Calculated properties

* tetragonal Pt3CoY2Si4 [P-4m2]: DFT (r2SCAN) (remark: metallic, and in good metals electrons carry most of the heat) bulk over shear modulus 2.51, longitudinal sound speed 5.12 km/s, transverse sound speed 2.61 km/s, mean sound speed 2.92 km/s, Debye temperature 341 K, minimum lattice thermal conductivity 0.88 W/(m K)
* BaSr2WO6 [P21/c]: DFT (r2SCAN) distance to the next valence band 0.00 eV